Compound, Space group, Case, Functional, Work function [eV]
tetragonal ScNiCuSi2 (001), "I-4m2, tetragonal", "outermost layer Sc, subsurface Si", DFT (r2SCAN), 3.07